Computed values

At the r2SCAN level, CsCl-type DyAl shows an imaginary part of the interband dielectric function at 0.5 eV of 1.5, an imaginary part of the interband dielectric function at 0.75 eV of 7.6, an imaginary part of the interband dielectric function at 1 eV of 12, an imaginary part of the interband dielectric function at 1.25 eV of 27, an imaginary part of the interband dielectric function at 1.5 eV of 44 and an imaginary part of the interband dielectric function at 2 eV of 33. At the r2SCAN level, ordered MgGa0.5Al0.5 (P4/mmm) shows an imaginary part of the interband dielectric function at 0.5 eV of 54, an imaginary part of the interband dielectric function at 0.75 eV of 25, an imaginary part of the interband dielectric function at 1 eV of 18, an imaginary part of the interband dielectric function at 1.25 eV of 23, an imaginary part of the interband dielectric function at 1.5 eV of 37 and an imaginary part of the interband dielectric function at 2 eV of 34. At the r2SCAN level, LaNi2Zn (Pmmn) shows an imaginary part of the interband dielectric function at 3 eV of 12 and an imaginary part of the interband dielectric function at 5 eV of 5.1. According to r2SCAN, Pd5ZnAs (P4/mmm) has an imaginary part of the interband dielectric function at 3 eV of 11 and an imaginary part of the interband dielectric function at 5 eV of 4.6. At the r2SCAN level, BaRu2Ge2B (P4/mmm) shows an imaginary part of the interband dielectric function at 0.5 eV of 17, an imaginary part of the interband dielectric function at 0.75 eV of 25, an imaginary part of the interband dielectric function at 1 eV of 22, an imaginary part of the interband dielectric function at 1.25 eV of 22, an imaginary part of the interband dielectric function at 1.5 eV of 23 and an imaginary part of the interband dielectric function at 2 eV of 13. According to r2SCAN, La3Zn2Sn (P-3m1) has an imaginary part of the interband dielectric function at 0.5 eV of 41, an imaginary part of the interband dielectric function at 0.75 eV of 43, an imaginary part of the interband dielectric function at 1 eV of 40, an imaginary part of the interband dielectric function at 1.25 eV of 33, an imaginary part of the interband dielectric function at 1.5 eV of 26 and an imaginary part of the interband dielectric function at 2 eV of 20. According to r2SCAN, LaPd8Pt4 (I4/mmm) has an imaginary part of the interband dielectric function at 3 eV of 13 and an imaginary part of the interband dielectric function at 5 eV of 5.4. At the r2SCAN level, Hf2Mn3Ge (R-3m) shows an imaginary part of the interband dielectric function at 0.5 eV of 53, an imaginary part of the interband dielectric function at 0.75 eV of 44, an imaginary part of the interband dielectric function at 1 eV of 38, an imaginary part of the interband dielectric function at 1.25 eV of 32, an imaginary part of the interband dielectric function at 1.5 eV of 27 and an imaginary part of the interband dielectric function at 2 eV of 21. According to r2SCAN, CaCuAuGa2 (I-4m2) has an imaginary part of the interband dielectric function at 3 eV of 5.5 and an imaginary part of the interband dielectric function at 5 eV of 7.2. According to r²SCAN+rVV10, La6RhSe3S2 (C2/m) has an imaginary part of the interband dielectric function at 3 eV of 7.1 and an imaginary part of the interband dielectric function at 5 eV of 7.3. According to r2SCAN, WMnPd6 (P4/mmm) has an imaginary part of the interband dielectric function at 0.5 eV of 47, an imaginary part of the interband dielectric function at 0.75 eV of 43, an imaginary part of the interband dielectric function at 1 eV of 48, an imaginary part of the interband dielectric function at 1.25 eV of 51, an imaginary part of the interband dielectric function at 1.5 eV of 48 and an imaginary part of the interband dielectric function at 2 eV of 39. At the r2SCAN level, MgAg2ZnAl (P3m1) shows an imaginary part of the interband dielectric function at 3 eV of 19 and an imaginary part of the interband dielectric function at 5 eV of 3.2.